Simulation summary

Calculations on mobile holes (h⁺) in triclinic C6H4CuN5 [P-1] with HSE06 + spin-orbit coupling (remark: The holes are so heavy that they may hop rather than move in bands, which the calculation assumes) yield a highest power factor over relaxation time (300 K) of 6.2 ×10¹⁰ W/(m K² s), a highest power factor over relaxation time (600 K) of 9.2 ×10¹⁰ W/(m K² s) and a highest power factor over relaxation time (900 K) of 9.0 ×10¹⁰ W/(m K² s).